## Lu2TeH4 (R-3m, rhombohedral)
mBEEF results
remark: doubtful: the cell isn't fully relaxed
volume of the conventional unit cell (hexagonal axes): 264.5 Å³
number of formula units Z: 3

## TiMnCoSn (F-43m, cubic)
hybrid DFT (HSE06) results
volume of the conventional unit cell (Z = 4): 216.0 Å³
volume per atom: 13.50 Å³

## InGaAlP3 (Imm2, orthorhombic)
PET-OMAD-S (machine-learned potential) results
volume of the conventional unit cell: 262.7 Å³
number of formula units Z: 2

## ZrSi5N8 (R-3m, rhombohedral)
SevenNet-l3i5+D3(BJ) (machine-learned potential) results
cell volume V (hexagonal axes, 42 atoms): 384.6 Å³

## ScHf5Si4 (P4/m, tetragonal)
DFT (r2SCAN) results
unit cell volume: 180.8 Å³
number of formula units Z: 1
volume per atom: 18.08 Å³

## skippenite (Bi2Se2Te)
DFT (LDA) results
conventional cell volume (hexagonal axes, Z = 3): 435.8 Å³

## RbHg2 (Imma, orthorhombic)
DFT (r2SCAN) results
unit-cell volume: 416.9 Å³
number of formula units Z: 4
volume per atom: 34.74 Å³

## MgCu2SnTe3Se (Cm, monoclinic)
hybrid DFT (HSE06) results
unit-cell volume: 458.4 Å³
number of atoms in the cell: 16
volume per atom: 28.65 Å³